Simulation summary

## CaTiPd2 (P4/mmm)
r2SCAN results
energy width ΔE of the hyperbolic window: 0.00 eV
mean interband ε″ (800–2500 nm): 34

## pyrochlore sodium antimonate
r2SCAN results
antimony 5s occupation number per atom: 0.7
VBM-referenced center of mass of the occupied Sb 5s partial DOS: -7.98 eV
antimony 5p occupation number per atom: 1.1
VBM-referenced center of mass of the occupied Sb 5p partial DOS: -4.51 eV
oxygen 2p occupation number per atom: 5.1
VBM-referenced center of mass of the occupied O 2p partial DOS: -2.15 eV

## SrAu2In (R-3m)
HSE06 results
formation energy per atom: -0.57 eV per atom

## Zr4AgIn5 (P4/mmm)
r2SCAN results
Zr-4d N(E_F) per eV per Zr atom: 0.91
Ag-4d N(E_F) per eV per Ag atom: 0.045
In-5s N(E_F) per eV per In atom: 0.040
In-5p N(E_F) per eV per In atom: 0.21

## Ca2Pt4AgGa3 (P-4m2)
r2SCAN results
formation energy per atom: -0.83 eV per atom

## terbium trialuminide (R-3m)
r2SCAN results
remark: metallic, and in good metals electrons carry most of the heat
bulk-to-shear modulus ratio: 1.22
longitudinal acoustic velocity: 5.72 km s⁻¹
S-wave velocity V_S: 3.58 km s⁻¹
Debye sound velocity v_D: 3.94 km s⁻¹
T_Debye: 438 K
amorphous limit of the lattice thermal conductivity: 1.0 W/m·K

## Ti2GeN (P63/mmc), spin-orbit: if heavy
r2SCAN results
electrical resistivity of a square nanowire 8 nm wide at room temperature (r2SCAN, with any SOC correction): 22.8 uOhm cm

## Mn2(SO4)(OH)2 (C2/c)
r2SCAN+U results
F_vib(50 K): 123 meV per atom
F_vib(100 K): 121 meV per atom
F_vib(200 K): 113 meV per atom
F_vib(298 K): 99 meV per atom
F_vib(600 K): 25 meV per atom
F_vib(1000 K): -121 meV per atom

## Ag2SO3 (P21/c), (001) surface, 4.7 Å film
WC results
conduction band minimum below the vacuum level: 3.23 eV

## YInTeO6 (P-31c)
HSE06 results
ion-clamped dielectric constant: 3.54
n: 1.88
birefringence magnitude: 0.103
reflectivity below the band gap: 0.094
electronic dipole polarizability: 13.0 Å³ per formula unit

## SrIr2In2 (I4/mmm), (213) surface
r2SCAN+rVV10 results
E_surf: 1.37 J m⁻²

## Zr2TaBeB5 (P3m1)
r2SCAN results
formation energy per atom: -0.90 eV per atom

## ZnInGaSn (F-43m)
r2SCAN results
remark: elastically unstable
elastic stiffness C11: 48.3 GPa
elastic stiffness C12: 52.5 GPa
elastic stiffness C44: -0.5 GPa

## Ni9Zn2Sn (P4/mmm)
r2SCAN results
D(E_F) with spin-orbit interaction: 0.67 per eV per atom

## SrIrZnGa2 (P4/mmm)
r2SCAN results
interband imaginary permittivity ε″ at 3 eV: 16
interband imaginary permittivity ε″ at 5 eV: 8.7

## cubic ErAuSn(110) deposited on sulvanite-type Cu3TaTe4(110)
r2SCAN+rVV10 with HSE06 band edges results
remark: 4f levels left out
ΔE_v (ErAuSn relative to Cu3TaTe4): 0.86 eV
ΔE_c (ErAuSn relative to Cu3TaTe4): -0.75 eV

## Nb3O7F (Cm), at 300 K
r2SCAN results
κ_L,a: 7.1 W/m·K
lattice thermal conductivity along [010]: 7.4 W/m·K
lattice thermal conductivity along the c axis: 7.8 W/m·K

## Ti8MnCu3 (P4/mmm)
r2SCAN results
CIELAB lightness L*: 82
colour parameter a*: -2
color parameter b*: 5
C*_ab: 5

## C4H6CuN8 (P2_1/c)
r2SCAN+rVV10 results
hole mass m_h along the layers: 13 mₑ
m_dh*: 8.3 mₑ
effective DOS N_v (T = 300 K): 6e+20 cm^-3
valence-band separation E_v1 − E_v2 within the VBM spin channel: 0.00 eV
absolute VBM↑–VBM↓ separation: 0.19 eV

## K2RhS2 (Immm)
r2SCAN shifted to the HSE06 gap results
n_∞: 2.86
ion-clamped dielectric constant: 8.19
double refraction at long wavelengths: 1.936
birefringence value (Δn) at λ = 589 nm: 2.090
optical absorption edge at 1 μm⁻¹ (direct transitions only): 1.43 eV
computed absorption onset energy minus bandgap: 0.07 eV

## RbTlCuBr4 (P21)
r2SCAN+U+rVV10 results
rubidium 4p occupation number per atom: 6.0
VBM-referenced center of mass of the occupied Rb 4p partial DOS: -9.45 eV
thallium 6s occupation number per atom: 2.0
VBM-referenced center of mass of the occupied Tl 6s partial DOS: -3.49 eV
thallium 6p occupation number per atom: 0.8
copper 3d occupation number per atom: 9.5

## cubic NaCl(100) on a stannite-type Ag2ZnSnS4(110) substrate, fit 2
r2SCAN+rVV10 results
work per unit area to separate the interface into two free surfaces: 0.212 J m⁻²
shortest nearest-neighbor distance across the interface: 2.62 Å
interface dipole potential step ΔV: -1.00 eV

## CmI2Cl (C2/m)
r2SCAN+rVV10 results
effective DOS N_v (T = 300 K): 5e+19 cm^-3
valence-band separation E_v1 − E_v2 within the VBM spin channel: 0.29 eV

## CaTe2O5 (P2_1/c), nickel dopant on a tellurium site, crystallographic site 4e, x/a = 0.35, y/b = 0.14, z/c = 0.49
r2SCAN with HSE06 band edges results
(4−/2−) thermodynamic transition level above the valence band edge: 4.14 eV
(4−/2−) thermodynamic transition level below the conduction band edge: 0.57 eV